SrCu2GeS4 in C2, at 300 K / r2SCAN / phonon thermal conductivity along the a axis: 0.79 W/mK / lattice contribution to the b-axis thermal conductivity: 1.2 W/mK / LTC along the c-axis: 0.68 W/mK
Nd3NaGeS7 in P63, 300 K / r2SCAN / phonon thermal conductivity along the a axis: 1.9 W/mK / lattice contribution to the b-axis thermal conductivity: 1.9 W/mK / LTC along the c-axis: 2.7 W/mK
lanthanum zirconium sulfide La2ZrS5 in Pnma, 600 K / r2SCAN / lattice thermal conductivity: 1.2 W/mK / phonon thermal conductivity of the isotopically pure crystal: 1.2 W/mK / κ_lat (grain size 100 nm): 1.1 W/mK / lattice heat diffusivity: 0.66 mm²/s / volumetric specific heat at constant volume: 1.83 MJ/(m³ K) / heat-capacity-weighted mean anharmonic linewidth relative to frequency (%): 4.3
calcium copper oxide CaCu3O4 in Cmmm, 300 K / r2SCAN / lattice thermal conductivity: 6.1 W/mK / phonon thermal conductivity of the isotopically pure crystal: 6.1 W/mK / κ_lat (grain size 100 nm): 4.9 W/mK / lattice heat diffusivity: 2.1 mm²/s / volumetric specific heat at constant volume: 2.83 MJ/(m³ K) / heat-capacity-weighted mean anharmonic linewidth relative to frequency (%): 4.1
titanium pyroarsenate in C2/c, 300 K / r2SCAN / lattice thermal conductivity: 6.6 W/mK / phonon thermal conductivity of the isotopically pure crystal: 6.6 W/mK / κ_lat (grain size 100 nm): 4.5 W/mK / lattice heat diffusivity: 2.9 mm²/s / volumetric specific heat at constant volume: 2.32 MJ/(m³ K) / heat-capacity-weighted mean anharmonic linewidth relative to frequency (%): 1.7
CaPt3O6 in Cmmm, at 600 K / r2SCAN / phonon thermal conductivity along the a axis: 18 W/mK / lattice contribution to the b-axis thermal conductivity: 15 W/mK / LTC along the c-axis: 22 W/mK
MgAl2Se4 in R-3m, at 300 K / r2SCAN+rVV10 / lattice thermal conductivity: 11 W/mK / phonon thermal conductivity of the isotopically pure crystal: 12 W/mK / κ_lat (grain size 100 nm): 6.8 W/mK / lattice heat diffusivity: 7.2 mm²/s / volumetric specific heat at constant volume: 1.57 MJ/(m³ K) / heat-capacity-weighted mean anharmonic linewidth relative to frequency (%): 0.96
gamma′-trinickel aluminide in Pm-3m, 600 K / r2SCAN (remark: metallic, and in good metals electrons carry most of the heat; the lattice part leaves out scattering by electrons, so may be too high) / lattice thermal conductivity: 9.5 W/mK / phonon thermal conductivity of the isotopically pure crystal: 9.7 W/mK / κ_lat (grain size 100 nm): 7.8 W/mK / lattice heat diffusivity: 2.6 mm²/s / volumetric specific heat at constant volume: 3.68 MJ/(m³ K) / heat-capacity-weighted mean anharmonic linewidth relative to frequency (%): 2.2
zinc silicate in I-42m, 300 K / r2SCAN / phonon thermal conductivity along the a axis: 18 W/mK / lattice contribution to the b-axis thermal conductivity: 18 W/mK / LTC along the c-axis: 24 W/mK
barium aluminum arsenide Ba3Al2As4 in Pnma, 300 K / r2SCAN+rVV10 / phonon thermal conductivity along the a axis: 1.1 W/mK / lattice contribution to the b-axis thermal conductivity: 1.3 W/mK / LTC along the c-axis: 1.2 W/mK
K2SrP4O12 in I-4, at 300 K / r2SCAN / lattice thermal conductivity: 0.97 W/mK / phonon thermal conductivity of the isotopically pure crystal: 0.97 W/mK / κ_lat (grain size 100 nm): 0.85 W/mK / lattice heat diffusivity: 0.52 mm²/s / volumetric specific heat at constant volume: 1.87 MJ/(m³ K) / heat-capacity-weighted mean anharmonic linewidth relative to frequency (%): 3.3
InAsO4 in I41/amd, at 600 K / r2SCAN / phonon thermal conductivity along the a axis: 3.0 W/mK / lattice contribution to the b-axis thermal conductivity: 3.0 W/mK / LTC along the c-axis: 3.8 W/mK
olivine-type MgCaGeO4, 600 K / r2SCAN / phonon thermal conductivity along the a axis: 2.6 W/mK / lattice contribution to the b-axis thermal conductivity: 3.8 W/mK / LTC along the c-axis: 4.0 W/mK
Cr2VS4 in C2/m, at 300 K / r2SCAN / phonon thermal conductivity along the a axis: 11 W/mK / lattice contribution to the b-axis thermal conductivity: 17 W/mK / LTC along the c-axis: 14 W/mK
Fe3Si2O8 in P21/c, at 300 K / r2SCAN+U / phonon thermal conductivity along the a axis: 6.8 W/mK / lattice contribution to the b-axis thermal conductivity: 8.0 W/mK / LTC along the c-axis: 6.7 W/mK
barium neodymium ruthenium oxide Ba2NdRuO6 in C2/m, 300 K / r2SCAN / phonon thermal conductivity along the a axis: 2.1 W/mK / lattice contribution to the b-axis thermal conductivity: 2.0 W/mK / LTC along the c-axis: 2.2 W/mK